Computed values

DFT (r2SCAN) run on Zr2Sb (space group I4/mmm) finished: rms displacement along one axis at 0 K (Zr) = 0.039 Å, rms displacement along one axis at 0 K (Sb) = 0.034 Å
DFT (r2SCAN) run on CGeLa2O7 (space group P-1, #2) finished: rms displacement along one axis at 0 K (La) = 0.034 Å, rms displacement along one axis at 0 K (Ge) = 0.035 Å, rms displacement along one axis at 0 K (C) = 0.051 Å, rms displacement along one axis at 0 K (O) = 0.061 Å